First-principles data

| Formula | Symmetry | System | Method | Remark | Result |
|---|---|---|---|---|---|
| HfO2 | Pca21 | vacancy of O next to interstitial H | r²SCAN | the atom fills the vacancy | (3+/+) transition level above the valence band 1.57 eV; (+/-) transition level above the valence band 4.25 eV |
| ordered Hf$_{0.5}$Zr$_{0.5}$O$_2$ | Pc | pair made of La substituting for Hf and Ti substituting for Hf, compositionally ordered alloy | PBE0 | the host may rearrange around La_Hf–Ti_Hf(+1); the host may rearrange around La_Hf–Ti_Hf(+2) | (2+/+) double donor level above the valence band 0.88 eV |